DFT results

When Hf2Pd2InSb (I-42d) is calculated with r2SCAN+SOC, the SOC-induced valence-band spin splitting is 45 meV, the linear spin-splitting coefficient for holes is 0.08 eV Å, the SOC-induced conduction-band spin splitting is 0.00 meV and the CB spin-splitting coefficient α is 0.06 eV Å. We ran r2SCAN on BaNi3Au2 (P6/mmm) and found that its Im ε_inter at ħω = 3 eV is 11 and its Im ε_inter at ħω = 5 eV is 4.9. When GdNiSn (P6_3/mmc) is calculated with PBEsol, the electronic density of states near the Fermi level (within about 0.4 eV) is 0.717 states/eV per atom, the spin polarization near E_F is -2.68 % and the maximum local spin moment is 6.790 Bohr magnetons. When HfZr3S8 (R-3m) is calculated with r2SCAN+SOC (remark: The undoped crystal's own electrons and holes change the coefficient by 10 μV/K or more up to 10¹⁸ per cm³ at 900 K, and the second set's often at heavier doping and lower temperature too. Those values hang on the gap, and on giving electrons and holes the same relaxation time. r2SCAN usually makes a gap too narrow. HSE06 gives these bands a gap of 1.60 eV), the undoped Seebeck coefficient α at 600 K (scattering rate ∝ DOS) is -497 uV/K and the undoped Seebeck coefficient α at 900 K (scattering rate ∝ DOS) is -280 uV/K.